Within DFT (r2SCAN), Mo₃N₂ (R3̄c) is found to have an elastic constant (C11) of 547 GPa, an elastic constant (C12) of 207 GPa, an elastic constant (C13) of 242 GPa, an elastic constant (C33) of 505 GPa, an elastic constant (C44) of 138 GPa and an elastic constant (C14) of -2.0 GPa.
Within DFT (r2SCAN), AlGeF₅ (Immm) is found to have an electron density of states mass of 2.0 m_e, an effective density of conduction states at 300 K of 7.2e+19 per cm³, a distance to the next conduction band of 2.36 eV, a hole mass of 3.3 m_e, a hole density of states mass of 11 m_e and an effective density of valence states at 300 K of 8.7e+20 per cm³.
Rb₃Ce₃ThSe₈ (R3̄m) was studied in r2SCAN+rVV10 shifted to the HSE06 gap, where its refractive index at long wavelengths equals 2.05, its electronic permittivity equals 4.19, its refractive index at 589 nm equals 2.11, its birefringence at long wavelengths equals 0.127, its birefringence at 589 nm equals 0.148 and its Abbe number equals 22.
Within r2SCANh, GaTi2SbO8 (P2/m) is found to have a volume of 11 Å³/atom.
Within DFT (r2SCAN), Ba₂SrC₆F₅ (P3m1) is found to have a density of 4.24 g/cm³, an energy above competing phases of 59 meV/atom, a cohesive energy of 6.23 eV/atom and a states at Fermi level of 0.12 per eV per atom.
CuAgAl₂O₄ (P3̄m1) ((2,2) superlattice) was studied in DFT (r2SCAN), where its mean lattice thermal conductivity at 300 K equals 37.81 W/(m K), its lattice thermal conductivity across the c axis at 300 K equals 43.79 W/(m K), its lattice thermal conductivity along the c axis at 300 K equals 25.85 W/(m K) and its mean lattice thermal conductivity at 300 K with a single isotope of each element equals 38.27 W/(m K).
Within DFT (r2SCAN), ordered In₀.₆Ga₀.₂Al₀.₂As (R3m) is found to have a density of 5.174 g/cm³, a mean distance to the nearest neighbour of 2.539 Å, a lattice constant a of 4.194 Å, a lattice constant c of 51.56 Å and a mean distance from the As site to its 4 nearest neighbours of 2.573 Å.
Within DFT (r2SCAN), Hf₄TaCuSn₃ (P3̄1m) is found to have a net magnetic moment of 0.0 μB/atom.